Simulation summary

Mn$_{7}$Ni$_{8}$Al$_{5}$ (#123) by r²SCAN => total spin moment per formula unit 14.82 μB
LiMnGe (#194) by r²SCAN => total spin moment per formula unit 3.9 μB
K2OsTaO6 (Fm-3m) by r²SCAN => total spin moment per formula unit 0.00 μB
LiCrV$_{2}$O$_{6}$ (#15) by GGA-PBE => total spin moment per formula unit 5.0 μB
MgCrAs$_{2}$O$_{7}$ (#14) by r2SCAN+U => total spin moment per formula unit 0.00 μB
Sr$_{2}$Ag$_{2}$NiO$_{2}$Se$_{2}$ (#139) by PBEsol+SOC (remark: other calculations of this phase find no net moment) => total spin moment per formula unit 0.64 μB
M-type hexaferrite BaM by r²SCAN => total spin moment per formula unit 20.00 μB
Ca2Cu2Cr2TeS5 (Pm) by mBJ (remark: another spin order may be lower) => total spin moment per formula unit 6.0 μB
Ni2MnO3 (Fm-3m) by HSE06 (remark: the magnetic order is undecided) => total spin moment per formula unit 3.0 μB
Ru$_{2}$SO$_{6}$ (#2) by r2SCAN+rVV10 (remark: the magnetic order is undecided) => total spin moment per formula unit 0.00 μB
LiAu$_{2}$In (#225) by r²SCAN => total spin moment per formula unit 0.00 μB
Fe3CoPdNi (Amm2) by GGA-PBEsol (remark: another spin order may be lower) => total spin moment per formula unit 10.26 μB
Ca5La6PdGa18O6S36 (P1) by HSE06 => total spin moment per formula unit 0.00 μB
NdGdO3 (Pna21) by r²SCAN (remark: 4f moments left out) => total spin moment per formula unit 0.00 μB
HfTaN2 (Pbcm) by GGA-PBEsol => total spin moment per formula unit 0.00 μB
lithium strontium orthophosphate (LiSrPO$_{4}$) (#169) by r²SCAN => total spin moment per formula unit 0.00 μB
BaVF$_{6}$ (#12) by r2SCAN+U => total spin moment per formula unit 1.00 μB
La$_{3}$Cu$_{3}$Bi$_{4}$ (#220) by r2SCAN+rVV10 => total spin moment per formula unit 0.00 μB
double half-Heusler Ti2FeNiSb2 (I-42d) by r²SCAN => total spin moment per formula unit 0.00 μB
Fe$_{5}$Ni$_{6}$Al (#71) by TM (remark: another spin order may be lower) => total spin moment per formula unit 15.96 μB
MgTi$_{4}$Se$_{8}$ (#12) by r²SCAN => total spin moment per formula unit 1.98 μB
MgBeSi (P63/mmc) by r²SCAN => total spin moment per formula unit 0.00 μB
K$_{3}$WAsSe$_{3}$ (#62) by r2SCANh => total spin moment per formula unit 0.00 μB
La$_{12}$Mo$_{11}$ReON$_{35}$ (#1) by HSEsol => total spin moment per formula unit 0.00 μB
YCo$_{2}$Ru$_{2}$B$_{4}$ (#59) by r²SCAN => total spin moment per formula unit 0.88 μB
Y3FeIn5 (P-62m) by PBEsol+SOC (remark: not the ground state) => total spin moment per formula unit 1.46 μB
distrontium cerium oxide (Sr$_{2}$CeO$_{4}$) (#55) by r2SCAN+U => total spin moment per formula unit 0.00 μB
Pb$_{3}$GeO$_{5}$ (#4) by GGA-PBEsol => total spin moment per formula unit 0.00 μB
K$_{2}$NaScP$_{2}$ (#72) by r²SCAN => total spin moment per formula unit 0.00 μB
D03 triiron silicide by GGA-PBE => total spin moment per formula unit 5.12 μB
FeBr$_{4}$ (#121) by r2SCAN+D3(BJ) (remark: another spin order may be lower) => total spin moment per formula unit 4.0 μB
iron(III) vanadate (FeVO$_{4}$) (#216) by r²SCAN => total spin moment per formula unit 0.00 μB